DFT results

According to r2SCAN meta-GGA, Hf2Se3 (C2/m) has an energy of formation of -1.43 eV per atom. Experiment gives Ga (Cmce) a band gap of 0 eV (a metal, no gap). According to WC, fcc Ga has a theoretical band gap of 0.00 eV. In experiments on Ir (Fm-3m), the bulk modulus is 355 GPa (fcc, 300 K). At the r2SCAN meta-GGA level, fcc Ir shows a bulk modulus of 379 GPa. According to r2SCAN+U+rVV10, Rb3VCl6 (C2/c) has a bulk over shear modulus of 2.12, a longitudinal sound speed of 3.41 km/s, a transverse sound speed of 1.83 km/s, a mean sound speed of 2.05 km/s, a Debye temperature of 200 K and a minimum lattice thermal conductivity of 0.42 W/(m K). According to r2SCAN+U, Cu(PF6)F (Imma) has a net moment of 0.00 μB per atom. According to r2SCAN meta-GGA, SrRu4Sn6 (I-42m) has a field gradient Vzz (Sr) of 7.90 ×10²¹ V/m², a field gradient's asymmetry (Sr) of 0.00, a quadrupole coupling size (Sr) of 58.3 MHz, a highest NQR line (Sr) of 9.71 MHz, a field gradient Vzz (Ru) of 5.19 ×10²¹ V/m² and a field gradient's asymmetry (Ru) of 0.00. At the r2SCAN shifted to the HSE06 gap level, AgPdF4 (C2/m) shows a theoretical onset above band gap of 0.06 eV, an onset of direct absorption at 10 per μm of 2.00 eV, a direct absorption at 589 nm of 15 per μm and an efficiency of an ideal solar cell 0.5 μm thick by direct absorption of 29.4 %. According to r2SCAN meta-GGA, CaMg2Sn2 (I4/mmm) has a mean interband ε2 from 800 to 2500 nm of 9.9. According to GGA-PBEsol, Fe2AlSi2 (P-3m1) has a lowest optical phonon at the zone centre (negative if imaginary) of 170.9 cm⁻¹. According to r2SCAN+rVV10, La3SnO (P-1) has a volume of 29.3 Å³ per atom. At the r2SCAN+rVV10 level, monoclinic Na3YCl6 (P21/c) shows a highest phonon frequency of 318 cm-1, a highest longitudinal phonon frequency at gamma of 318 cm-1, a mean phonon frequency of 147 cm-1, a Debye temperature of the mean phonon frequency of 281 K, a widest phonon gap of 0 cm-1 and a zero point energy of 27.3 meV/atom. At the GGA-PBEsol level, LuV2 (P6/mmm) shows a volume of 17.1 Å³ per atom. According to r2SCAN meta-GGA, Zr5BiAs2 (I4/mcm) has a width of hyperbolic range of 0.00 eV and a mean interband ε2 from 800 to 2500 nm of 40. According to r2SCAN meta-GGA, Zr4FeRh (I422) has a nearest neighbours (Fe–Rh) of 2.67 Å and a nearest neighbours (Zr–Fe) of 2.82 Å. At the r2SCAN meta-GGA level, Li8IrO6 (R-3) shows an electrons per atom (filled shells, Ir 5d) of 6.8, a band centre from the valence band top (filled shells, Ir 5d) of -3.43 eV, an electrons per atom (filled shells, O 2p) of 5.3 and a band centre from the valence band top (filled shells, O 2p) of -3.57 eV. At the r2SCAN meta-GGA level, antiperovskite La3AlN (Pm-3m) shows a shear modulus of 45 GPa and a Young's modulus of 112 GPa. According to r2SCAN meta-GGA, Ca3Pt8Ga (R3m) has a density of 13.2 g/cm³. At the r2SCAN+rVV10 with HSE06 band edges level, BN(0001) (layered boron nitride structure) covered by Mg(0001) shows an electron barrier of 2.80 eV. In the lab, CaCu (P21/m) shows a density of 3.53 g/cm³ (β, X-ray diffraction). At the r2SCAN meta-GGA level, CaCu (P21/m) shows a density of 3.65 g/cm³, an energy above competing phases of -10 meV/atom, a cohesive energy of 3.10 eV/atom and a states at Fermi level of 0.48 per eV per atom. At the r2SCAN meta-GGA level, P2TeO7 (P-1) shows an electronic permittivity of 3.12, an ionic permittivity of 7.82, a refractive index of 1.77, a birefringence of 0.166, a reflectance below the gap of 0.077 and an electronic polarisability of 13.4 Å³ per formula unit. According to r2SCAN+rVV10, an Al(111)/Li2CN2(101) junction has a shortest distance across of 2.15 Å and an interface dipole of 2.13 eV. At the HSE06 hybrid DFT level, C4H4KN3O5 (P2_1/c) shows a theoretical band gap of 5.17 eV. At the r2SCAN meta-GGA level, WTe3O12 (P2) shows a mean electron mass of 0.62 electron masses. According to r2SCAN with HSE06 band edges, V on Pt's site in BaPt2S3 (P41212) (remark: further charges may be stable) has an emission width at 300 K (electron capture at charge +1) of 0.43 eV.